{"formula": "Si2N2O", "sg": "Cmc21", "case": "O on N's site next to a vacancy of Si", "xc": "hybrid DFT (HSE06)", "remark": "O_N–v_Si can rearrange into a lower defect", "net spin moment (charge +1) [μB]": 0, "net spin moment (charge 0) [μB]": 1, "net spin moment (charge -1) [μB]": 0, "net spin moment (charge -2) [μB]": 1}
{"formula": "monoclinic gallium oxide", "case": "pair made of Ga-site Hf and O-site N (Hf_Ga–N_O)", "xc": "hybrid DFT (HSE06)", "net spin moment (charge +3) [μB]": 1, "net spin moment (charge +2) [μB]": 0, "net spin moment (charge +1) [μB]": 1, "net spin moment (charge 0) [μB]": 0}
{"formula": "α-Al2O3", "sg": "R-3c", "case": "C on Al's site next to interstitial H", "xc": "hybrid DFT (HSE06)", "net spin moment (charge 0) [μB]": 0}
{"formula": "m-zirconia", "case": "pair made of Zr-site Al and Zr-site Hf (Al_Zr–Hf_Zr)", "xc": "hybrid DFT (HSE06)", "net spin moment (charge 0) [μB]": 1, "net spin moment (charge -1) [μB]": 0}